Computed values

Q: What does r2SCAN shifted to the HSE06 gap give for La3Si6N11 in P4bm?
A: The n(0) is 2.19, the ion-clamped dielectric constant is 4.80, the refractive index at 589 nm is 2.25, the birefringence Δn at long wavelengths is 0.058, the optical birefringence at 589 nm is 0.062 and the Abbe number V_d is 30.

Q: What does TASK give for Pt₃Ni₃Cd₂ in Pmmm (spins ferromagnetic)?
A: The density of electronic states g(E) within roughly 0.2 eV on either side of the Fermi level is 0.651 states/eV per atom, the spin polarization near the Fermi level is -50.84 % and the maximum spin magnetic moment on a single atom is 0.760 μ_B.

Task: estimate the r2SCAN meta-GGA result for Hf₄CoNiP₂ in Pm.
Answer: average volume of hafnium atoms by Bader partitioning 14.1 Å3, average volume of cobalt atoms by Bader partitioning 16.9 Å3, average volume of nickel atoms by Bader partitioning 16.9 Å3 and average volume of phosphorus atoms by Bader partitioning 19.3 Å3

Task: estimate the r2SCAN meta-GGA result for Y₂Fe₆Ge₃ in P-62m.
Answer: average volume of yttrium atoms by Bader partitioning 15.1 Å3, average volume of iron atoms by Bader partitioning 13.8 Å3 and average volume of germanium atoms by Bader partitioning 21.5 Å3

Q: What does r2SCAN meta-GGA give for CeIrAl₄Si₂ in P4/mmm?
A: The heat of formation is -0.70 eV atom⁻¹.

Task: estimate the strained cells' stresses (r2SCAN+rVV10) result for Ag₂CdGeTe₄ in I-4.
Answer: AMSET input longitudinal modulus 64 GPa

Q: What does r2SCAN meta-GGA give for Sr₄Au₉Al₁₃ in P-6m2?
A: The theoretical band gap with SOC is 0.00 eV.

Task: estimate the r2SCAN meta-GGA result for sanbornite (BaSi₂O₅).
Answer: bulk modulus divided by modulus of rigidity 1.60, longitudinal sound velocity v_L 5.32 km/s, shear-wave speed c_s 3.11 km/s, v_m 3.45 km/s, Θ_D 415 K and κ_L,min 1.1 W/m-K

Q: What does r2SCAN meta-GGA give for La₂Co₃IrP₄ in P-4m2?
A: The second-order elastic constant C11 is 265 GPa, the second-order elastic constant C12 is 87.6 GPa, the second-order elastic constant C13 is 104 GPa, the second-order elastic constant C33 is 244 GPa, the second-order elastic constant C44 is 110 GPa and the second-order elastic constant C66 is 56.8 GPa.

Q: What does r2SCAN meta-GGA give for Mg₁₆GaAl₁₂ in R3m?
A: The theoretical electronic band gap is 0.00 eV.

Q: What does SOGGA give for CsRbZn₂SbP in P-3m1?
A: The cell volume per atom is 30.1 A^3/atom.

Q: What does r2SCAN meta-GGA give for MoRhP in Pnma?
A: The density ρ is 9.39 g cm⁻³, the E_hull (compound itself excluded from the hull) is 16 meV per atom, the cohesive energy per atom is 5.46 eV atom⁻¹ and the total density of states (TDOS) at E_F is 0.34 per eV per atom.

Q: What does r2SCAN meta-GGA give for Pt₅Sn in C2/m?
A: The average volume of platinum atoms by Bader partitioning is 16.5 Å3 and the average volume of tin atoms by Bader partitioning is 13.3 Å3.

Task: estimate the GGA-PBEsol result for Mo₄IrRhCu₂ in P4/mmm (-3% biaxial strain in the (001) plane).
Answer: density of electronic states g(E) within roughly 0.2 eV on either side of the Fermi level 0.966 states/eV per atom, E_strain 33.71 meV per atom and average in-plane stress (σ_xx + σ_yy)/2 (tensile > 0) -14.27 GPa

Task: estimate the GGA-PBEsol result for Sc4Zr2ZnGaC2 in I4/mmm.
Answer: bulk elastic modulus 118 GPa

Q: What does r2SCAN meta-GGA give for LiAgAlBS₄ in I-4?
A: The E_hull (compound itself excluded from the hull) is 39 meV per atom.